When CsTaWN4 (P-3) is calculated with r²SCAN+rVV10, the net magnetic moment is 0.00 μB per formula unit.
We ran r²SCAN+U on cotunnite-type UO2 and found that its net magnetic moment is 0.00 μB per formula unit.
We ran r²SCAN+rVV10 on Cs2LiW2NSe6 (P-421m) and found that its net magnetic moment is 0.00 μB per formula unit.
We ran DFT-r2SCAN on monoclinic GaAlO3 (#12) and found that its net magnetic moment is 0.00 μB per formula unit.
When tetragonal HfNBr (#129) is calculated with r²SCAN+D4, the net magnetic moment is 0.00 μB per formula unit.
When Pd5IrTe4 (C2) is calculated with r²SCAN+rVV10, the net magnetic moment is 0.00 μB per formula unit.
When tetragonal FeAl (#123) is calculated with revTPSS, the net magnetic moment is 0.00 μB per formula unit.
When monoclinic NaYHg2S4 (#12) is calculated with DFT-r2SCAN, the net magnetic moment is 0.00 μB per formula unit.